DFT results

## AgGaTeS (space group Cc)
AMSET without the carriers' screening of phonons (r²SCAN's bands fitted to HSE06's, with spin-orbit coupling) results
polar optical phonon (POP) fraction of intrinsic electron scattering at 300 K: 92 %
ratio of the maximum n-type power factor along the best axis to the worst-axis power factor at the same carrier concentration (AMSET, 300 K): 1.1
n-type PF_max at 300 K (AMSET, best axis): 4.3 μW/(cm K²)
electrical conductivity at an electron concentration of 10¹⁹ cm⁻³ and 300 K (AMSET): 381 S/cm
AMSET-calculated mobility at 300 K for an electron concentration of 10¹⁹ cm⁻³: 238 cm²/Vs